Computed values

With r²SCAN+U, we obtain for Mg₁₄MnVO₁₆ (Pmmm) an electrons per atom (filled shells, Mn 3d) of 5.2, a band centre from the valence band top (filled shells, Mn 3d) of -3.58 eV, an electrons per atom (filled shells, V 3d) of 3.6, a band centre from the valence band top (filled shells, V 3d) of -1.14 eV, an electrons per atom (filled shells, O 2p) of 5.5 and a band centre from the valence band top (filled shells, O 2p) of -5.07 eV.
With r2SCAN meta-GGA, we obtain for MnSbS2 (R-3m) an electrons per atom (filled shells, Mn 3d) of 5.2, a band centre from the Fermi level (filled shells, Mn 3d) of -3.69 eV, an electrons per atom (filled shells, Sb 5s) of 1.9, a band centre from the Fermi level (filled shells, Sb 5s) of -8.80 eV, an electrons per atom (filled shells, Sb 5p) of 2.8 and a band centre from the Fermi level (filled shells, Sb 5p) of -3.20 eV.
Calculations on VNiRhIr (Pmmm) with r2SCAN meta-GGA yield an electrons per atom (filled shells, Ir 5d) of 8.0 and a band centre from the Fermi level (filled shells, Ir 5d) of -3.66 eV.
With r2SCAN meta-GGA, we obtain for Ca6N3ICl2 (P-3m1) an electrons per atom (filled shells, N 2p) of 4.9, a band centre from the valence band top (filled shells, N 2p) of -0.47 eV, an electrons per atom (filled shells, I 5p) of 5.7, a band centre from the valence band top (filled shells, I 5p) of -2.96 eV, an electrons per atom (filled shells, Cl 3p) of 5.8 and a band centre from the valence band top (filled shells, Cl 3p) of -4.79 eV.
Calculations on Sc₃PtGaAl₂Ge₂ (Amm2) with r2SCAN meta-GGA yield an electrons per atom (filled shells, Ge 4p) of 3.2 and a band centre from the Fermi level (filled shells, Ge 4p) of -3.62 eV.
Calculations on VCr₂Ga (P4₂/mmc) with r2SCAN meta-GGA yield an electrons per atom (filled shells, V 3d) of 4.0, a band centre from the Fermi level (filled shells, V 3d) of -1.59 eV, an electrons per atom (filled shells, Cr 3d) of 5.1, a band centre from the Fermi level (filled shells, Cr 3d) of -2.21 eV, an electrons per atom (filled shells, Ga 4s) of 1.1 and a band centre from the Fermi level (filled shells, Ga 4s) of -7.49 eV.
Calculations on MgNiGe₃ (Cmmm) with r2SCAN meta-GGA yield an electrons per atom (filled shells, Ni 3d) of 8.9, a band centre from the Fermi level (filled shells, Ni 3d) of -2.69 eV, an electrons per atom (filled shells, Ge 4s) of 1.5, a band centre from the Fermi level (filled shells, Ge 4s) of -9.13 eV, an electrons per atom (filled shells, Ge 4p) of 3.0 and a band centre from the Fermi level (filled shells, Ge 4p) of -3.98 eV.
Calculations on FrAm(SeO₄)₂ (P1̄) with r2SCAN meta-GGA yield an electrons per atom (filled shells, O 2p) of 4.8 and a band centre from the valence band top (filled shells, O 2p) of -3.96 eV.